Calculated properties

When NbNiB3 (space group Cmcm) is calculated with r²SCAN+rVV10, the work of adhesion to Cu(001) by r2SCAN+rVV10 is 3.09 J/m², the energy of the interface with Cu(001) by r2SCAN+rVV10 is 1.04 J/m² and the wetting ratio with Cu(001) by r2SCAN+rVV10 is 0.76.